According to DFT-r2SCAN, InYBa2O5 in #36 has a Ba rms displacement from equilibrium along a, ⟨u_a²⟩^(1/2), at 298 K of 0.084 Å, an rms vibrational amplitude of Ba in the b direction at 298 K of 0.083 Å, a u_rms of Ba along c at 298 K of 0.103 Å, an Y rms displacement from equilibrium along a, ⟨u_a²⟩^(1/2), at 298 K of 0.073 Å, an rms vibrational amplitude of Y in the b direction at 298 K of 0.070 Å and a u_rms of Y along c at 298 K of 0.081 Å. At the DFT-r2SCAN level, YIr2Si2 in P4/nmm shows a u_rms of Y along c at 298 K of 0.077 Å, an rms vibrational amplitude of yttrium in a direction perpendicular to c at 298 K of 0.078 Å, a u_rms of Ir along c at 298 K of 0.067 Å, an rms vibrational amplitude of iridium in a direction perpendicular to c at 298 K of 0.066 Å, a u_rms of Si along c at 298 K of 0.073 Å and an rms vibrational amplitude of silicon in a direction perpendicular to c at 298 K of 0.076 Å. At the r2SCAN+rVV10 level, Sm2BaS4 in #62 shows a Ba rms displacement from equilibrium along a, ⟨u_a²⟩^(1/2), at 298 K of 0.098 Å, an rms vibrational amplitude of Ba in the b direction at 298 K of 0.088 Å, a u_rms of Ba along c at 298 K of 0.097 Å, a Sm rms displacement from equilibrium along a, ⟨u_a²⟩^(1/2), at 298 K of 0.095 Å, an rms vibrational amplitude of Sm in the b direction at 298 K of 0.080 Å and a u_rms of Sm along c at 298 K of 0.089 Å. According to r2SCAN+rVV10, orpiment (As2S3) in P21/c has an As rms displacement from equilibrium along a, ⟨u_a²⟩^(1/2), at 298 K of 0.131 Å, an rms vibrational amplitude of As in the b direction at 298 K of 0.139 Å, a u_rms of As along c at 298 K of 0.105 Å, a S rms displacement from equilibrium along a, ⟨u_a²⟩^(1/2), at 298 K of 0.148 Å, an rms vibrational amplitude of S in the b direction at 298 K of 0.139 Å and a u_rms of S along c at 298 K of 0.118 Å. At the DFT-r2SCAN level, Al2Zr3 in #136 shows a u_rms of Zr along c at 298 K of 0.092 Å, an rms vibrational amplitude of zirconium in a direction perpendicular to c at 298 K of 0.077 Å, a u_rms of Al along c at 298 K of 0.089 Å and an rms vibrational amplitude of aluminum in a direction perpendicular to c at 298 K of 0.078 Å. According to r2SCAN+U, IrCoAsO6 in #163 has a u_rms of Co along c at 298 K of 0.078 Å, an rms vibrational amplitude of cobalt in a direction perpendicular to c at 298 K of 0.068 Å, a u_rms of Ir along c at 298 K of 0.060 Å, an rms vibrational amplitude of iridium in a direction perpendicular to c at 298 K of 0.053 Å, a u_rms of As along c at 298 K of 0.074 Å and an rms vibrational amplitude of arsenic in a direction perpendicular to c at 298 K of 0.057 Å. At the r2SCAN+rVV10 level, Bi4Te3S3 in R3m shows a u_rms of Bi along c at 298 K of 0.131 Å, an rms vibrational amplitude of bismuth in a direction perpendicular to c at 298 K of 0.109 Å, a u_rms of Te along c at 298 K of 0.121 Å, an rms vibrational amplitude of tellurium in a direction perpendicular to c at 298 K of 0.103 Å, a u_rms of S along c at 298 K of 0.118 Å and an rms vibrational amplitude of sulfur in a direction perpendicular to c at 298 K of 0.109 Å. According to r2SCAN+rVV10, HfBa4S6 in #167 has a u_rms of Ba along c at 298 K of 0.098 Å, an rms vibrational amplitude of barium in a direction perpendicular to c at 298 K of 0.103 Å, a u_rms of Hf along c at 298 K of 0.076 Å, an rms vibrational amplitude of hafnium in a direction perpendicular to c at 298 K of 0.086 Å, a u_rms of S along c at 298 K of 0.094 Å and an rms vibrational amplitude of sulfur in a direction perpendicular to c at 298 K of 0.100 Å. According to DFT-r2SCAN, AlB12C2 in Cm has an Al rms displacement from equilibrium along a, ⟨u_a²⟩^(1/2), at 298 K of 0.048 Å, an rms vibrational amplitude of Al in the b direction at 298 K of 0.083 Å, a u_rms of Al along c at 298 K of 0.064 Å, a B rms displacement from equilibrium along a, ⟨u_a²⟩^(1/2), at 298 K of 0.058 Å, an rms vibrational amplitude of B in the b direction at 298 K of 0.056 Å and a u_rms of B along c at 298 K of 0.058 Å. According to DFT-r2SCAN, NiMoP2 in #194 has a u_rms of Mo along c at 298 K of 0.049 Å, an rms vibrational amplitude of molybdenum in a direction perpendicular to c at 298 K of 0.057 Å, a u_rms of Ni along c at 298 K of 0.060 Å, an rms vibrational amplitude of nickel in a direction perpendicular to c at 298 K of 0.073 Å, a u_rms of P along c at 298 K of 0.067 Å and an rms vibrational amplitude of phosphorus in a direction perpendicular to c at 298 K of 0.060 Å. According to DFT-r2SCAN, indium vanadate (InVO4) in #63 has an In rms displacement from equilibrium along a, ⟨u_a²⟩^(1/2), at 298 K of 0.079 Å, an rms vibrational amplitude of In in the b direction at 298 K of 0.082 Å, a u_rms of In along c at 298 K of 0.066 Å, a V rms displacement from equilibrium along a, ⟨u_a²⟩^(1/2), at 298 K of 0.064 Å, an rms vibrational amplitude of V in the b direction at 298 K of 0.072 Å and a u_rms of V along c at 298 K of 0.077 Å. According to r2SCAN+rVV10, LaK2Cl5 in #62 has a K rms displacement from equilibrium along a, ⟨u_a²⟩^(1/2), at 298 K of 0.154 Å, an rms vibrational amplitude of K in the b direction at 298 K of 0.146 Å, a u_rms of K along c at 298 K of 0.159 Å, a La rms displacement from equilibrium along a, ⟨u_a²⟩^(1/2), at 298 K of 0.128 Å, an rms vibrational amplitude of La in the b direction at 298 K of 0.101 Å and a u_rms of La along c at 298 K of 0.114 Å. According to r2SCAN+U, VZrO4 in #12 has a Zr rms displacement from equilibrium along a, ⟨u_a²⟩^(1/2), at 298 K of 0.065 Å, an rms vibrational amplitude of Zr in the b direction at 298 K of 0.063 Å, a u_rms of Zr along c at 298 K of 0.067 Å, a V rms displacement from equilibrium along a, ⟨u_a²⟩^(1/2), at 298 K of 0.067 Å, an rms vibrational amplitude of V in the b direction at 298 K of 0.070 Å and a u_rms of V along c at 298 K of 0.062 Å. According to DFT-r2SCAN, Al3Sr3Ge2SbO14 in #150 has a u_rms of Sb along c at 298 K of 0.056 Å, an rms vibrational amplitude of antimony in a direction perpendicular to c at 298 K of 0.067 Å, a u_rms of O along c at 298 K of 0.086 Å and an rms vibrational amplitude of oxygen in a direction perpendicular to c at 298 K of 0.097 Å. According to DFT-r2SCAN, AgGa(SeO4)2 in C2/m has a Se rms displacement from equilibrium along a, ⟨u_a²⟩^(1/2), at 298 K of 0.100 Å, an rms vibrational amplitude of Se in the b direction at 298 K of 0.077 Å, a u_rms of Se along c at 298 K of 0.086 Å, an O rms displacement from equilibrium along a, ⟨u_a²⟩^(1/2), at 298 K of 0.133 Å, an rms vibrational amplitude of O in the b direction at 298 K of 0.130 Å and a u_rms of O along c at 298 K of 0.117 Å. At the r2SCAN+rVV10 level, CaMgTe2 in R-3m shows a u_rms of Ca along c at 298 K of 0.112 Å, an rms vibrational amplitude of calcium in a direction perpendicular to c at 298 K of 0.109 Å, a u_rms of Mg along c at 298 K of 0.129 Å, an rms vibrational amplitude of magnesium in a direction perpendicular to c at 298 K of 0.126 Å, a u_rms of Te along c at 298 K of 0.099 Å and an rms vibrational amplitude of tellurium in a direction perpendicular to c at 298 K of 0.101 Å. At the DFT-r2SCAN level, Sr2CrPaS6 in P21/c shows a Pa rms displacement from equilibrium along a, ⟨u_a²⟩^(1/2), at 298 K of 0.073 Å, an rms vibrational amplitude of Pa in the b direction at 298 K of 0.070 Å, a u_rms of Pa along c at 298 K of 0.072 Å, a S rms displacement from equilibrium along a, ⟨u_a²⟩^(1/2), at 298 K of 0.101 Å, an rms vibrational amplitude of S in the b direction at 298 K of 0.099 Å and a u_rms of S along c at 298 K of 0.100 Å. At the r2SCAN+U level, perovskite YTiO3 in Pnma shows an O rms displacement from equilibrium along a, ⟨u_a²⟩^(1/2), at 298 K of 0.077 Å, an rms vibrational amplitude of O in the b direction at 298 K of 0.081 Å and a u_rms of O along c at 298 K of 0.077 Å. According to DFT-r2SCAN, YLiSeS in #160 has a u_rms of S along c at 298 K of 0.096 Å and an rms vibrational amplitude of sulfur in a direction perpendicular to c at 298 K of 0.095 Å. According to DFT-r2SCAN, Sr2InTaO6 in P21/c has a Sr rms displacement from equilibrium along a, ⟨u_a²⟩^(1/2), at 298 K of 0.084 Å, an rms vibrational amplitude of Sr in the b direction at 298 K of 0.088 Å, a u_rms of Sr along c at 298 K of 0.085 Å, an In rms displacement from equilibrium along a, ⟨u_a²⟩^(1/2), at 298 K of 0.059 Å, an rms vibrational amplitude of In in the b direction at 298 K of 0.058 Å and a u_rms of In along c at 298 K of 0.060 Å. At the r2SCAN+U level, CrAl3O6 in #7 shows an Al rms displacement from equilibrium along a, ⟨u_a²⟩^(1/2), at 298 K of 0.055 Å, an rms vibrational amplitude of Al in the b direction at 298 K of 0.054 Å, a u_rms of Al along c at 298 K of 0.056 Å, a Cr rms displacement from equilibrium along a, ⟨u_a²⟩^(1/2), at 298 K of 0.049 Å, an rms vibrational amplitude of Cr in the b direction at 298 K of 0.048 Å and a u_rms of Cr along c at 298 K of 0.048 Å. According to DFT-r2SCAN, Nd3FeGaS7 in P63 has a u_rms of S along c at 298 K of 0.095 Å and an rms vibrational amplitude of sulfur in a direction perpendicular to c at 298 K of 0.095 Å. According to DFT-r2SCAN, YGe in #62 has an Y rms displacement from equilibrium along a, ⟨u_a²⟩^(1/2), at 298 K of 0.074 Å, an rms vibrational amplitude of Y in the b direction at 298 K of 0.075 Å, a u_rms of Y along c at 298 K of 0.073 Å, a Ge rms displacement from equilibrium along a, ⟨u_a²⟩^(1/2), at 298 K of 0.077 Å, an rms vibrational amplitude of Ge in the b direction at 298 K of 0.079 Å and a u_rms of Ge along c at 298 K of 0.083 Å. At the DFT-r2SCAN level, Ir3Zr5 in #193 shows a u_rms of Zr along c at 298 K of 0.073 Å, an rms vibrational amplitude of zirconium in a direction perpendicular to c at 298 K of 0.082 Å, a u_rms of Ir along c at 298 K of 0.091 Å and an rms vibrational amplitude of iridium in a direction perpendicular to c at 298 K of 0.073 Å.